Calculated properties

Crystal, Space group, System, Theory, Result
Li₃OsBr₈, C222, -, r2SCAN+rVV10, electron density-of-states effective mass 2.7 m_e; electron effective density of states (Nc) at 300 K 1.1e+20 cm⁻³; energy of the next same-spin conduction band above the lowest conduction band 0.14 eV; hole effective mass 2.3 m_e; m_dh* 4.6 m_e; N_v at 300 K 2.5e+20 cm⁻³
Sr₂₉La₂O₃₂, I4/mmm, -, r²SCAN, formation energy -3.0 eV/atom
CsCl-type RuSi, Pm3̄m, uniaxial strain ∥ [111]: -3.6%, PET-OMAD-S (machine-learned potential), softest optical mode frequency at q = 0 (negative if unstable) 208.5 cm⁻¹
In2SnSe, I-42d, -, r2SCAN+rVV10, phonon free energy F_ph(50 K) 20 meV/atom; phonon free energy F_ph(100 K) 12 meV/atom; phonon free energy F_ph(200 K) -17 meV/atom; phonon free energy F_ph(298 K) -58 meV/atom; phonon free energy F_ph(600 K) -226 meV/atom; phonon free energy F_ph(1000 K) -510 meV/atom
NaCr₂Se₄, P2/m, -, r²SCAN, net magnetization 0.8 μB/atom
V₂Ni₃Si, P6₃/mmc, -, r²SCAN, formation energy -0.4 eV/atom
Hf3ZnAl2, P4/mmm, -, r²SCAN, Hf 5d contribution to N(E_F) in states per eV per Hf atom 1.25; Zn 3d contribution to N(E_F) in states per eV per Zn atom 0.028; Al 3p contribution to N(E_F) in states per eV per Al atom 0.27
Te₂SO₇, Pmn2₁, -, GW (G0W0@r2SCAN), calculated minimum direct energy gap 5.86 eV; VBM quasiparticle weight Z 0.78; Z_CBM 0.82; bandgap calculated with spin–orbit coupling (SOC) 5.60 eV; calculated smallest same-k valence-to-conduction gap with SOC 5.72 eV
Zn₂GeSiN₄, I4̄, CB electrons, r2SCAN+SOC, Seebeck coefficient at 900 K and a carrier concentration of 1e+18 cm⁻³ -469 μV/K; Seebeck coefficient at 900 K and a carrier concentration of 1e+19 cm⁻³ -274 μV/K; Seebeck coefficient at 900 K and a carrier concentration of 1e+20 cm⁻³ -109 μV/K
Ir(001) coating on LiCl(110), -, -, r2SCAN+rVV10 with HSE06 band edges, Φ_Bn 4.07 eV
V5Fe, Cmmm, -, PET-OMat-S (machine-learned potential), bulk modulus B 190 GPa
Ag₂Cd₃P₁₀, R3m, -, r²SCAN, basal-plane hole effective mass 0.62 m_e; m_h* along c 0.42 m_e
HfRhPtCu, Pmmm, -, r²SCAN, shear modulus μ 94.3 GPa; Young modulus 247 GPa; lateral contraction ratio ν 0.31; D_calc 15 g cm⁻³; bulk modulus under hydrostatic loading 213 GPa; universal anisotropy 0.32
Cu2AlGaSe4, I-4, -, r2SCAN0, calculated minimum direct energy gap 2.685 eV; median optical transition energy 7.113 eV
BaCaCdAs2, Cmc21, on the lattice of BaCaCdSb2, HSE, calculated band gap 0.8 eV
Mo₃Al₂Ge₄, C2, -, r²SCAN, stiffness matrix element C46 -2.3 GPa